First-principles data

SrIrZn₂Ga (P4/mmm, tetragonal), 193Ir Mössbauer spectrum | r2SCAN | iridium isomer shift referenced to metallic iridium 0.66 mm/s